DFT results

Formula	Space group	Theory	Frequency of the most intense IR-active phonon [cm⁻¹]	Maximum IR mode intensity [km/mol]	Infrared intensity sum [km/mol]	Highest polar LO phonon frequency [cm⁻¹]	lab value
TiZr3Pb4O12	No. 6	r2SCAN	498	2849	28683	774	-
ReCa3O6	No. 14	PBEsol+U	535	1149	10397	727	-
AlFeY3S7	No. 173	r2SCAN and HSE06	205	1553	6387	501	-
Cs2In2Te6O16	No. 2	r2SCAN	694	1904	15266	789	-
BaHg2O2Cl2	P4/mbm	r2SCAN	520	975	1997	560	-
CoF2	No. 205	r2SCAN+U and HSE06	333	468	695	511	-
MgCaSrSi2O7	No. 4	r2SCAN	1005	1109	6961	1086	-
CoGe	Pnma	r2SCAN+U and PBEsol+U	223	426	1222	307	-
MnTlP3O9	No. 62	r2SCAN+U and HSE06	979	1513	9124	1349	-
SnCdAsP	No. 24	r2SCAN+rVV10 and r2SCAN	305	224	1088	336	-
ZnSe	No. 186	r2SCAN	205	214	343	249	ZnSe (F-43m): zone-centre LO phonon 250 cm⁻¹ (300 K, Raman)
CuAgF6	No. 149	r2SCAN and HSE06	486	1323	2701	595	-
ZnAg2SiO4	No. 82	r2SCAN	885	1696	4372	947	-
Zn4TeSe2S	I-42m	r2SCAN	199	518	1665	312	-
CoWP2O8	No. 11	r2SCAN+U and HSE06	1081	1784	9415	1285	-